Computed values

a-Si4N2O5, substitutional C on the O site
functional: DFT-HSE06
remark: this method missed its lab check in oxides; a learned potential made the glass; HSE06 spreads holes too much in silica; often inside a band
standard deviation over sites of the vertical level above valence band (charge +1 to +2): 0.77 eV
standard deviation over sites of the vertical level above valence band (charge -1 to -2): 0.83 eV